First-principles data

Compound	Symmetry	Method	Remark	Result
TbNaGeO4	Pnma, orthorhombic	r2SCAN	-	unit cell volume 390.9 Å³; number of formula units Z 4
holmium scandium selenide HoSc7Se2	Pma2, orthorhombic	r2SCAN	-	unit cell volume 482.8 Å³; number of formula units Z 2
Au	Fm-3m	PW91	-	conventional cell volume (4 atoms) 72.87 Å³; volume per atom 18.22 Å³
barium neodymium copper oxide Ba2NdCu3O6	P4/mmm, tetragonal	r2SCAN	-	cell volume V 180.4 Å³; number of atoms in the cell 12
lutetium aluminum nitride Lu3AlN	Pm-3m, cubic	PBEsol	-	unit cell volume (5 atoms) 96.07 Å³
Hg2ZnS2Se	P3m1	Stillinger-Weber (force field)	-	unit cell volume 145.4 Å³; number of atoms in the cell 6; volume per atom 24.23 Å³
Zr3GeO8	I-42m, tetragonal	PBE	-	volume of the unit cell (Z = 2) 269.6 Å³
Mo3S4	P21/m	r2SCAN	-	unit cell volume 231.6 Å³; number of formula units Z 2; volume per atom 16.54 Å³
ordered CdS0.5Se0.5	R3m, rhombohedral	SevenNet-l3i5+D3(BJ) (machine-learned potential)	-	cell volume V (hexagonal axes) 323.7 Å³; number of atoms in the cell 12
ZrVMnOs intermetallic	F-43m, cubic	PBE	-	unit-cell volume 238.6 Å³; number of atoms in the cell 16; volume per atom 14.91 Å³
VNbC2	P-6m2	MACE-MPA-0 (machine-learned potential)	-	unit cell volume (Z = 1) 42.18 Å³
Al2GaB2P3N2	Imm2, orthorhombic	r2SCAN	-	conventional cell volume 264.0 Å³; number of atoms in the cell 20
actinium titanium oxide Ac2Ti2O7	Pnma, orthorhombic	r2SCAN	-	volume of the unit cell (Z = 4) 584.3 Å³; volume per atom 13.28 Å³
PdPb intermetallic	Cmcm, orthorhombic	r2SCAN	-	conventional cell volume 176.8 Å³; number of atoms in the cell 8
Rb6Ba2Pd intermetallic	P-3m1, trigonal	r²SCAN+rVV10	-	volume of the unit cell (9 atoms) 651.3 Å³; volume per atom 72.37 Å³
C14H14N4O2	P2_1/c, monoclinic	r²SCAN+rVV10	-	unit-cell volume 603.2 Å³; number of formula units Z 2
La3AsO6	P1, triclinic	r2SCAN	-	unit cell volume (Z = 1) 161.5 Å³
BaCaAl4O8	Pm	PBEsol	-	conventional cell volume (14 atoms) 157.5 Å³
calcium iridium aluminum silicide Ca3IrAl3Si2	P-62m, hexagonal	r2SCAN	-	cell volume 178.0 Å³; number of atoms in the cell 9
PtPd3K4Rb2Cs2Te8	P1, triclinic	MACE-MPA-0 (machine-learned potential)	-	unit-cell volume (20 atoms) 726.4 Å³; volume per atom 36.32 Å³
TaRu intermetallic	C2/c, monoclinic	PET-MAD-S 1.6 (machine-learned potential)	-	conventional cell volume (Z = 4) 127.1 Å³
LaTiO3	P3m1	PBEsol	-	conventional cell volume 64.23 Å³; number of atoms in the cell 5
rubidium lithium molybdenum fluoride Rb2LiMoF6	Fm-3m, cubic	r²SCAN+U	-	conventional cell volume (Z = 4) 580.4 Å³
HgAg2GeS2TeSe	P1, triclinic	HSE06	-	cell volume (8 atoms) 209.0 Å³
strontium indium oxide Sr2In2O5	P4/mmm, tetragonal	AM05	-	volume of the unit cell (9 atoms) 139.1 Å³
yttrium orthovanadate	Cmc2_1, orthorhombic	r2SCAN	-	unit cell volume 275.5 Å³; number of formula units Z 4
ordered Sc0.5Al0.5N	R-3m, rhombohedral	PET-MAD-S 1.6 (machine-learned potential)	-	volume of the unit cell (hexagonal axes) 117.0 Å³; number of atoms in the cell 12; volume per atom 9.749 Å³
palladium antimonide Pd3Sb2	Ibam, orthorhombic	r2SCAN	-	cell volume (Z = 4) 382.9 Å³
scandium indium gallium nitride ScIn3Ga2N6	Cm, monoclinic	GFN1-xTB (tight binding)	-	cell volume V (24 atoms) 316.4 Å³
ordered Si0.5Ge0.25Sn0.25	Cm, monoclinic	PBEsol	-	unit cell volume 152.1 Å³; number of atoms in the cell 8
plutonium germanide PuGe3	Pm-3m, cubic	MACE-MPA-0 (machine-learned potential)	not the ground state	conventional cell volume 78.12 Å³; number of formula units Z 1
MgZrPdZn intermetallic	F-43m, cubic	PET-OMat-S (machine-learned potential)	-	volume of the unit cell (Z = 4) 281.7 Å³